First-principles data

## a-Si0.6Tb0.4O1.8/ML WS2 heterojunction
dielectric-dependent PBE0 results
remark: a learned potential made the glass; this method failed its lab check; 4f levels left out
calculated insulator gap: 7.383 eV

## orthorhombic LaCu3Zn2 [Cmcm]
r2SCAN results
states at the Fermi level per eV per atom of its element (La 5d): 0.83
states at the Fermi level per eV per atom of its element (La 4f): 0.10
states at the Fermi level per eV per atom of its element (Cu 3d): 0.069
states at the Fermi level per eV per atom of its element (Zn 3d): 0.008

## InSe(0001) (R3m)/Si(111) (Fd-3m) heterojunction
r2SCAN+rVV10 with HSE06 band edges results
valence offset (film less substrate): 0.881 eV
conduction offset (film less substrate): 0.889 eV

## Na4B2O5 [C2/c]
r2SCAN results
nearest neighbours (B–O): 1.36 Å
nearest neighbours (Na–O): 2.31 Å

## Fm-3m CaS(100) on Pm-3m PbTiO3(100), fit 2
r2SCAN+rVV10 with HSE06 band edges results
valence offset (film less substrate): 0.938 eV
conduction offset (film less substrate): 1.63 eV

## Fe3Ge [Pm-3m]
PBEsol results
plasma energy (carriers by spin, majority): 1.8 eV
states at Fermi level (carriers by spin, majority): 0.10 per eV per atom
electron phonon coupling lambda (carriers by spin, majority): 0.10
transport electron phonon coupling (carriers by spin, majority): 0.10
plasma energy (carriers by spin, minority): 3.1 eV
states at Fermi level (carriers by spin, minority): 0.59 per eV per atom

## AlVMoO6 [P42nm]
r2SCAN+U results
electrons per atom (filled shells, O 2p): 4.9
band centre from the valence band top (filled shells, O 2p): -3.51 eV

## AlIn2P3 [P6322]
HSE06 results
volume: 19 Å³ per atom

## tetragonal Ba2Pd3PtTl2In2 [P-4m2]
r2SCAN results
density: 9.35 g/cm³
energy above competing phases: 28 meV/atom
cohesive energy: 3.71 eV/atom
states at Fermi level: 0.56 per eV per atom

## rhombohedral Pb8Zn(BO3)6 [R-3], electrons
HSE06 + spin-orbit coupling results
Seebeck coefficient at 900 K (doping 1e+18 per cm³): -740 μV/K
Seebeck coefficient at 900 K (doping 1e+19 per cm³): -542 μV/K
Seebeck coefficient at 900 K (doping 1e+20 per cm³): -342 μV/K
Seebeck coefficient at 900 K (doping 1e+21 per cm³): -137 μV/K

## rhombohedral CdB2GeO6 [R-3], fixed MgB2GeO6 cell
G0W0+BSE results
binding energy of the lowest direct exciton: 0.599 eV
refractive index at 589 nm with excitons: 1.857

## cubic HfZr3BN3 [Pm-3m]
r2SCAN results
calculated band gap with spin-orbit coupling: 0.00 eV